Computed values

At the r2SCAN level, Sc6As3P2Te (C2/m) shows a Sc 3d PDOS at EF (states/eV/Sc atom) of 0.31, an As 4s PDOS at EF (states/eV/As atom) of 0.001, an As 4p PDOS at EF (states/eV/As atom) of 0.049, a P 3p PDOS at EF (states/eV/P atom) of 0.041, a Te 5s PDOS at EF (states/eV/Te atom) of 0.001 and a Te 5p PDOS at EF (states/eV/Te atom) of 0.053.

According to r2SCAN, RbBe2AsH2 (Cmcm) has a convex hull distance ΔE_hull of 0.0 meV/atom, an E_coh of 3.05 eV/atom and a calculated density of 2.93 g/cm³.

At the r2SCAN level, MgNiAl4 (No. 51) shows a magnitude of CQ(Ni) of 3.18 MHz and a highest-frequency Ni NQR line of 1.59 MHz.

At the r2SCAN level, Zr5O2N5 (Cm) shows a C11 of 454 GPa, a C12 of 126 GPa, a C13 of 160 GPa, a C22 of 522 GPa, a C23 of 124 GPa and a C33 of 350 GPa.

At the HSE06 level, NaVP2Se6 (C2) shows a calculated Eg^dir of 1.78 eV.

At the r2SCAN level, TlBa2NpO6 (No. 12) shows a Vzz at the Tl nucleus of -9.98 ×10²¹ V/m², a thallium electric field gradient (EFG) asymmetry parameter of 0.68, a Vzz at the Ba nucleus of -9.83 ×10²¹ V/m², a barium electric field gradient (EFG) asymmetry parameter of 0.84, a magnitude of CQ(Ba) of 56.1 MHz and a highest-frequency Ba NQR line of 31.1 MHz.

According to r2SCAN, interstitial F in Zr2V2C3 (No. 12) has an E_bind (single F interstitial) of 2.80 eV, a lattice volume expansion due to a single fluorine interstitial of 8.1 Å³ and a net cell magnetic moment change ΔM for one added F atom of 0.00 μ_B.

According to r²SCAN+rVV10, CsLiO (No. 64) has an electron effective mass along c of 0.60 mₑ, a me* along b of 0.61 mₑ and an effective electron mass in the a direction of 2.9 mₑ.

At the a dielectric-dependent hybrid + SOC level, the SrZrO3–Ba0.5Pb0.5SnO3 heterointerface on a (001) SrZrO3 substrate (remark: this method failed a lab check: barrier for electrons) shows a conduction-band edge of Ba0.5Pb0.5SnO3 above that of SrZrO3 of -2.542 eV.

At the r2SCAN level, Ru2Al3 (No. 139) shows a DOS near EF (about ±0.2 eV) of 0.239 states/eV per atom.

At the r2SCAN level, GaSeTe (No. 1) shows an isotropic aggregate VS of 1.762 km s⁻¹ and a ΘD (elastic) of 191.2 K.

At the r2SCAN level, Ti2MnIn (No. 123) (at 2 GPa) shows a change in cell volume of -1.401 %.